DFT results

DFT-PBEsol gives TiHg (P4/nmm) a volume of the unit cell of 72.52 Å³ and a number of atoms in the cell of 4.

DFT-r2SCAN gives La5Mg24 (I-43m) a volume of the unit cell of 1517 Å³ and a number of atoms in the cell of 58.

DFT-r2SCAN predicts that RbLaCr2O8 (P4/nnc) has a volume of the unit cell (Z = 2) of 373.2 Å³ and a volume per atom of 15.55 Å³.

DFT-PBEsol gives hcp Ru (P63/mmc) a volume of the unit cell of 26.61 Å³ and a number of atoms in the cell of 2.

DFT (LDA) predicts that Al2InGaO6 (R3) has a volume of the unit cell (hexagonal axes, 30 atoms) of 283.1 Å³.

PET-MAD-S 1.6 (machine-learned potential) gives KYS2 (R-3m) a volume of the unit cell (hexagonal axes) of 311.0 Å³ and a number of atoms in the cell of 12.

PET-OMAD-S (machine-learned potential) gives Ga3PAs2 (P3m1) a volume of the unit cell (12 atoms) of 261.7 Å³.

DFT-r2SCAN predicts that Ca3Pd7As4 (C2/m) has a volume of the unit cell of 505.7 Å³ and a number of formula units Z of 2.